## MnTiN2 (Pnma, orthorhombic)
r2SCAN results
g(EF): 0.26 per eV per atom

## Rb2AuBi (Cmcm, orthorhombic), point defect Pt_Au, 1 out of 8
r2SCAN+rVV10 results
calculated largest energy gap near the Fermi level: 0.789 eV
calculated energy of the lowest unoccupied state relative to the highest occupied state: 0.212 eV

## LiCaIrH6 (F-43m, cubic)
r2SCAN results
density: 4.746 g/cm³
average nearest-neighbor distance: 1.844 Å
unit-cell parameter a: 7.002 Å
Li-site bond length averaged over the 12 nearest neighbours: 2.477 Å

## C12H16N2OS (P-1, triclinic)
r2SCAN+rVV10 results
formation enthalpy: -0.16 eV atom⁻¹

## ordered ZnTe0.2Se0.8 (I-4m2, tetragonal)
r2SCAN results
relative change in cell parameter a (%) for a relative volume change of 1%: 0.33
per cent change in c-axis length for a unit-cell volume change of 1 per cent: 0.34

## BeSe (P42/mnm, tetragonal), T = 600 K
r2SCAN results
lattice thermal conductivity: 18 W/m-K
lattice thermal conductivity κl in the absence of isotopic disorder: 20 W/m-K
lattice thermal conductivity κL for 100 nm grains: 11 W/m-K
lattice thermal diffusivity αL: 8.3 mm²/s
CV per unit volume: 2.17 MJ/(m³ K)
heat-capacity-weighted anharmonic linewidth-to-frequency ratio in percent: 1.3

## NiPt4Zn3 (I4/mmm)
r2SCAN results
average Bader charge of Ni: 0.43 e
average Bader charge of Pt: -0.61 e
average Bader charge of Zn: 0.67 e

## BaPd6Ga12 (R-3m, rhombohedral)
r2SCAN results
free-carrier plasma frequency: 2.66 eV
root-mean-square Fermi velocity: 4.28 ×10⁵ m/s
resistivity–mean free path product (ρλ): 32.1 ×10⁻¹⁶ Ω m²
smallest principal plasma frequency: 2.55 eV
max. plasma freq.: 2.87 eV
ρλ along the most favorable axis: 27.9 ×10⁻¹⁶ Ω m²

## Ba4O3 (R-3m, rhombohedral)
optB88-vdW results
barrier height for layer gliding: 0.26 meV/Å²
sliding energy barrier (higher value if there are two interlayer gaps): 0.26 meV/Å²

## BaCu3B2 (P6/mmm, hexagonal)
r2SCAN results
volume per atom: 13.4 A^3/atom

## BaPd3Bi (Imma, orthorhombic)
r2SCAN+rVV10 results
DOS at EF with SOC: 0.50 per eV per atom

## MgGeF6 (R-3, rhombohedral), n-type carriers
r2SCAN + spin-orbit coupling results
Seebeck coefficient at 300 K and a carrier concentration of 1e+18 cm⁻³: -438 μV K⁻¹
Seebeck coefficient at 300 K and a carrier concentration of 1e+19 cm⁻³: -245 μV K⁻¹
Seebeck coefficient at 300 K and a carrier concentration of 1e+20 cm⁻³: -87 μV K⁻¹

## SrPt (Pnma, orthorhombic)
r2SCAN results
optical reflectivity R at 450 nm: 44 %
optical reflectivity R at 550 nm: 43 %
optical reflectivity R at 633 nm: 46 %
optical reflectivity R at 650 nm: 46 %

## BaTiV2O8 (P-3m1)
r2SCAN results
G-modulus: 36.6 GPa
elastic modulus: 94.7 GPa
transverse contraction ratio: 0.30
density: 3.69 g/cm³
B: 73.6 GPa
AU: 0.59

## Cu2AsBr5 (P1, triclinic)
r2SCAN+rVV10 results
me* at 14° from [011]: 0.61 m_0
electron effective mass m* along a direction tilted 14° from the reciprocal axis a*: 2.7 m_0
me* at 5° from [01−1]: 20 m_0

## TaFeGa (P-62m, hexagonal)
r2SCAN results
largest local spin moment inside an integration sphere: 1.91 Bohr magnetons

## TiMoSb3 (P-4c2, tetragonal), (102) surface plane
r2SCAN results
surface energy per unit area: 0.92 J m⁻²

## NiRhAs4 (P21/c, monoclinic)
r2SCAN results
⟨V_Bader⟩(Ni): 12.0 Å^3
⟨V_Bader⟩(Rh): 16.5 Å^3
⟨V_Bader⟩(As): 18.0 Å^3

## Fe4Ni5Rh2 (P-1, triclinic)
r2SCAN results
per-atom electron population of the occupied Fe(3d) states: 6.6
occupied Fe 3d band centre relative to EF: -3.22 eV
per-atom electron population of the occupied Ni(3d) states: 8.8
occupied Ni 3d band centre relative to EF: -2.24 eV
per-atom electron population of the occupied Rh(4d) states: 8.4
occupied Rh 4d band centre relative to EF: -3.02 eV

## Au5In (R32, rhombohedral)
r2SCAN results
DOS at EF with SOC: 0.30 per eV per atom

## Pt2IrSe6 (C2/m)
r2SCAN+rVV10 results
G-modulus: 15.2 GPa
elastic modulus: 41.7 GPa
transverse contraction ratio: 0.37
density: 8.94 g/cm³
B: 47.6 GPa
AU: 22

## orthorhombic CuTa2O6 (Pmmm, orthorhombic)
r2SCAN shifted to the HSE06 gap results
refractive index at 589 nm for light polarized along a: 2.24
nb(589 nm): 2.24
refractive index for 589 nm light polarised parallel to the c-axis: 2.12

## Ta2CrS6 (P-31m, trigonal)
rev-vdW-DF2 results
formation enthalpy: -1.05 eV atom⁻¹

## SiC, H diffusing interstitially, 4H, singly positive
HSE06 results
remark: this method missed its lab check
(0 0 1) in-plane migration barrier: 0.57 eV

## corundum-type In2O3
PBEsol results
remark: doubtful
ε(0): 12.8

## MnNi2Cu (I-4m2, tetragonal)
r2SCAN + spin-orbit coupling results
spin magnetization: 0.07 T

## NaScGe2O6 pyroxene
r2SCAN results
Na a-axis RMS displacement at 298 K: 0.158 Å
root-mean-square displacement of sodium atoms along b at 298 K: 0.113 Å
u_rms of Na along c at 298 K: 0.131 Å
Sc a-axis RMS displacement at 298 K: 0.071 Å
root-mean-square displacement of scandium atoms along b at 298 K: 0.072 Å
u_rms of Sc along c at 298 K: 0.072 Å

## ordered Ga0.75Al0.25P (P-4m2, tetragonal), under biaxial strain of -0.75% in the (001) plane
LAK results
E(ε) − E(0): 1.355 meV atom⁻¹
average in-plane normal stress (+ tensile, − compressive): -1.025 GPa

## SrPdPt2Ge2 (P-3m1, trigonal)
r2SCAN results
average Bader charge of Sr: 1.45 e
average Bader charge of Pd: -0.09 e
average Bader charge of Pt: -1.01 e
average Bader charge of Ge: 0.33 e

## La4Ni2InB6 (R-3m, rhombohedral)
r2SCAN results
real dielectric function ε1(633 nm): 15
ε2 at 633 nm: 22

## monoclinic LaNbO4(010) deposited on orthorhombic Ta3N5(110)
r2SCAN+rVV10 with HSE06 band edges results
band offset VBM(film) − VBM(substrate): -2.58 eV
band offset CBM(film) − CBM(substrate): 0.45 eV

## LaFe2C2 (Fmmm, orthorhombic)
HSE06 results
volume per atom: 12.2 A^3/atom